DFT results

According to a test of r2SCAN+rVV10's magnetic order (no splitting calculated), BaMn₂OS₂ (P4/mmm, #123) has a HSE06-calculated average altermagnetic (AM) splitting of opposite-spin bands of 0.000 eV.